Tl2Zn3S4 (P-4m2)
functional: r2SCAN
net magnetisation: 0.00 μB per formula unit

K2Ta3Se9 (Amm2)
functional: r2SCAN
net magnetisation: 0.00 μB per formula unit

Li4BeO2(O2) (Cmcm)
functional: HSE06
net magnetisation: 0.00 μB per formula unit

VSnSe4 (P-3m1)
functional: PBE+D3(BJ)
remark: another spin order may be lower
net magnetisation: 1.10 μB per formula unit

BeWN2 (P6_3/mmc)
functional: r2SCAN
net magnetisation: 0.00 μB per formula unit

CdAl4P4Se (R3m)
functional: HSE06
net magnetisation: 0.00 μB per formula unit

CrMnNi6 (P4/mmm)
functional: r2SCAN
net magnetisation: 8.89 μB per formula unit

Mn3Sn (P6_3/mmc)
functional: rVV10
remark: other calculations of this phase find no net moment
net magnetisation: 5.05 μB per formula unit

HfZrSe (P4/nmm)
functional: r2SCAN+rVV10
remark: the magnetic order is undecided
net magnetisation: 0.00 μB per formula unit

Ga2GeO5 (Imm2)
functional: r2SCAN
net magnetisation: 0.00 μB per formula unit

Mn3Fe2O8 (C2/m)
functional: r2SCAN+U
net magnetisation: 0.00 μB per formula unit

Li3TlCd6In2Te4Se8 (P-4)
functional: r2SCAN+rVV10
net magnetisation: 0.00 μB per formula unit

Ce3Au2Bi2Sb (P6_3/mmc)
functional: r2SCAN+rVV10
remark: the magnetic order is undecided
net magnetisation: 1.01 μB per formula unit

Cs2OsO4F2 (Imm2)
functional: r2SCAN+rVV10
net magnetisation: 0.00 μB per formula unit

Mg2MnH6 (Fm-3m)
functional: r2SCAN
net magnetisation: 1.00 μB per formula unit

LiSmSe2 (R-3m)
functional: PBE
remark: 4f moments left out
net magnetisation: 0.00 μB per formula unit